DFT results

Formula & Space group & Functional & Result \\
\hline
Y8Pt3Se4S & R-3m, rhombohedral & r2SCAN & ρλ along the worst axis 30.0 ×10⁻¹⁶ Ω m² \\
Ni12InSi3 & P4/mmm & r2SCAN & volume 10.9 Å³/atom \\
Sc3AlO & Pm-3m & MACE-MPA-0 (machine-learned potential) & modulus of rigidity (Hill average) 63.36 GPa; Hill Young's modulus EH 154.1 GPa; second-order elastic constant C11 157.4 GPa; second-order elastic constant C12 57.08 GPa; second-order elastic constant C44 74.07 GPa; ν_VRH 0.216 \\
rammelsbergite (NiAs2) & Pnnm & r2SCAN & ρa(300 K) 16 μΩ cm; b-axis resistivity at room temperature 18 μΩ cm; c-axis resistivity at room temperature 14 μΩ cm \\
Na2Sn(OH)6 & R-3, rhombohedral & HSE06 & calculated energy gap 5.45 eV \\
SrCaZnGa & Amm2 & r2SCAN & principal component of the electric field gradient at the strontium site 2.10 ×10²¹ V/m²; ηQ(Sr) 0.91; absolute value of eQV_zz/h at the strontium nucleus 15.5 MHz; highest-frequency Sr NQR line 2.40 MHz; principal component of the electric field gradient at the calcium site 1.24 ×10²¹ V/m²; ηQ(Ca) 0.19 \\
rhombohedral LiNbO3(11-20)/monoclinic ZrO2(110) interface & - & r2SCAN+rVV10 & ideal work of separation (W_sep) 2.06 J m⁻²; minimum interfacial distance 2.00 Å; dipole potential step across the interface 1.29 eV \\
(H3O)AsF6 & P-1, triclinic & r2SCAN+rVV10 & absolute value of eQV_zz/h at the oxygen nucleus 9.77 MHz; highest-frequency O NQR line 2.93 MHz \\